{"compound": "PtVS₂", "space_group": "No. 194", "method": "r²SCAN", "distance to the convex hull [meV per atom]": 128, "E_coh [eV/atom]": 4.89, "electronic density of states at the Fermi level N(E_F) [per eV per atom]": 0.32, "bare Sommerfeld coefficient [mJ/(mol K²)]": 3.08, "density ρ [g/cc]": 8.30, "DFT+SOC formation energy [eV/atom]": -0.811}
{"compound": "LaAuSi3", "space_group": "P2/m", "method": "r²SCAN", "distance to the convex hull [meV per atom]": 96, "E_coh [eV/atom]": 4.77, "electronic density of states at the Fermi level N(E_F) [per eV per atom]": 0.22, "bare Sommerfeld coefficient [mJ/(mol K²)]": 2.60, "density ρ [g/cc]": 6.94, "DFT+SOC formation energy [eV/atom]": -0.515}
{"compound": "ScZrAs₂", "space_group": "No. 141", "method": "r²SCAN", "distance to the convex hull [meV per atom]": 12, "E_coh [eV/atom]": 5.32, "electronic density of states at the Fermi level N(E_F) [per eV per atom]": 0.40, "bare Sommerfeld coefficient [mJ/(mol K²)]": 3.76, "density ρ [g/cc]": 5.84}
{"compound": "Ca₂Mg₅As₃N₂", "space_group": "No. 139", "method": "r²SCAN", "distance to the convex hull [meV per atom]": 55, "E_coh [eV/atom]": 3.59, "electronic density of states at the Fermi level N(E_F) [per eV per atom]": 0.33, "bare Sommerfeld coefficient [mJ/(mol K²)]": 9.2, "density ρ [g/cc]": 3.59}